CdCl2-type CoCl2 [R-3m] was studied in SCAN+rVV10, where its unit cell volume (hexagonal axes, 9 atoms) equals 184.2 Å³.
Y4SnGe2 [I-42d] was studied in DFT-r2SCAN, where its unit cell volume equals 730.8 Å³, its number of atoms in the cell equals 28 and its volume per atom equals 26.10 Å³.
Within PET-MAD-S 1.6+D3(BJ) (machine-learned potential), GaAl4As4Sb [Imm2] is found to have a unit cell volume (20 atoms) of 475.7 Å³.
Ag24TaSb7S32 [Cm] was studied in r²SCANh, where its unit cell volume (128 atoms) equals 3091 Å³.
AgCd2GaSe3S [Cm] was studied in DFT-PBEsol, where its unit cell volume equals 404.2 Å³, its number of formula units Z equals 2 and its volume per atom equals 25.26 Å³.
Within DFT-PBE, MgWN2 [P63/mmc] is found to have a unit cell volume of 78.96 Å³ and a number of formula units Z of 2.
Within DFT-r2SCAN, NbPd6In [P4/mmm] is found to have a unit cell volume of 125.0 Å³ and a number of atoms in the cell of 8.
Fe2TiIn [Fm-3m] was studied in revTPSS, where its unit cell volume (Z = 4) equals 214.9 Å³.
Sn3SiGe3C3 [Cm] was studied in DFT-HSE06, where its unit cell volume (Z = 2) equals 348.0 Å³ and its volume per atom equals 17.40 Å³.
Within PET-OMat-S+D3(BJ) (machine-learned potential), In3V3N8 [P-6] is found to have a unit cell volume of 207.2 Å³, a number of formula units Z of 1 and a volume per atom of 14.80 Å³.
C4H12Sn [Pnma] was studied in CHGNet 0.3.0+D3(BJ) (machine-learned potential), where its unit cell volume equals 553.5 Å³, its number of formula units Z equals 4 and its volume per atom equals 8.140 Å³.
Within MACE-MPA-0 (machine-learned potential), ZrScRu2Co4C2 [I4/mmm] is found to have a unit cell volume (20 atoms) of 239.5 Å³ and a volume per atom of 11.98 Å³.
Tl3Mo2Cl9 [R3m] was studied in r²SCAN+U, where its unit cell volume (hexagonal axes, Z = 3) equals 1160 Å³ and its volume per atom equals 27.63 Å³.
Mg4CeNdSi4 [I4/mmm] was studied in DFT-PBEsol, where its unit cell volume equals 405.3 Å³ and its number of atoms in the cell equals 20.
Within DFT-r2SCAN, Y4NS3 [Cmmm] is found to have a unit cell volume of 313.1 Å³ and a number of formula units Z of 2.
Within PET-MAD-S 1.6 (machine-learned potential), Hf6PtSn [P3] is found to have a unit cell volume of 492.8 Å³, a number of atoms in the cell of 24 and a volume per atom of 20.53 Å³.